Compound	Symmetry	Theory	Energy above hull [meV/atom]	Cohesive energy [eV/atom]	States at Fermi level [per eV per atom]	Unenhanced Sommerfeld coefficient [mJ/(mol K²)]	Density [g/cm³]	Formation energy with spin-orbit coupling [eV/atom]
rhombohedral CaAu2Ga	R-3m, #166	r2SCAN	91	3.53	0.39	3.68	9.74	-0.602